Computed values

Within r2SCAN+U, TlMoF$_{4}$ [C2/c] is found to have a ΔE to next VB (same spin) of 0.05 eV.
Within r2SCAN, RbLiCuF$_{6}$ [Imma] is found to have a ΔE to next VB (same spin) of 0.00 eV.
Ba2InNpO6 [Fm-3m] was studied in r2SCAN, where its ΔE to next VB (same spin) equals 0.67 eV.
Within r2SCAN+U+rVV10, KTlMnBr4 [P21/m] is found to have a ΔE to next VB (same spin) of 0.00 eV.
Within r2SCAN+rVV10, Cs$_{2}$AgBr$_{2}$F$_{2}$ [Cmce] is found to have a ΔE to next VB (same spin) of 0.00 eV.
Within r2SCAN, NaU3O5S3 [P-62m] is found to have a ΔE to next VB (same spin) of 0.04 eV.
CaLaFeCrO$_{6}$ [Pc] was studied in r2SCAN+U, where its ΔE to next VB (same spin) equals 0.00 eV.
Within r2SCAN+rVV10, Rb$_{3}$La$_{3}$NpSe$_{8}$ [R$\bar{3}$m] is found to have a ΔE to next VB (same spin) of 0.03 eV.